First-principles data

NaCdSi (P4/nmm)
functional: LDA
volume: 22 Å³ per atom

MoSSe (P-6m2), +2% biaxial strain in the (0001) plane
functional: GLLB-SC
calculated smallest direct gap: 0.750 eV

h-BN (P63/mmc), -1.6% uniaxial strain along [1-100]
functional: LDA
remark: doubtful
hole mass (harmonic mean over directions): 1.055 m_e

B2 MgAu
functional: PBEsol
density of states within about 0.4 eV of the Fermi level: 0.276 states/eV per atom
highest zone-centre vibration of the computed cell: 259.7 cm⁻¹

KLiCrO4 (I222)
functional: r2SCAN
calculated least direct gap: 3.32 eV

Cu₅Ti₂I₁₃ (P1)
functional: r2SCAN+rVV10
density: 5.48 g/cm³
cohesive energy: 2.95 eV/atom

rhombohedral chromium(III) chloride
functional: r2SCAN+rVV10
exfoliation energy: 12.9 meV/Å²

silver tricyanomethanide (R3̄c)
functional: r2SCAN
electronic permittivity by r2SCAN: 3.66

InPS₄ (I4̄)
functional: the Bethe-Salpeter equation (on r2SCAN's bands)
binding energy of the lowest singlet exciton by the Bethe-Salpeter equation: 0.276 eV
height of the first bright exciton above the lowest singlet: 42 meV
total oscillator strength of the first bright exciton: 0.92 per nm³
best-polarised oscillator strength of the first bright exciton: 2.8 per nm³

c-sodium thiophosphate
functional: r2SCAN+rVV10
mean electron mass: 0.61 electron masses

L12 Ni₃Ge (Pm3̄m), uniaxially strained by +2.4% along [111], zero transverse strain
functional: PBEsol
remark: doubtful
resistivity from phonons at 300 K (in the basal plane): 39.48 μΩ cm
resistivity from phonons at 300 K (along c): 42.25 μΩ cm
electron-phonon coupling constant λ: 0.107
electrons' mean free path at 300 K: 11.82 nm

LuWN₃ (Pna2₁)
functional: r2SCAN+rVV10
energy of formation: -1.2 eV per atom